Computed values

- BiBrCaS2 (010) in #12, 8.0 Å film: HSE mean distance to the nearest neighbour 2.641 Å, distance between the film's outermost nuclei 6.791 Å, shortest distance between two atoms 2.507 Å
- NiMn5Cl12 in C2/m: r²SCAN+U+rVV10 formation energy -1.53 eV per atom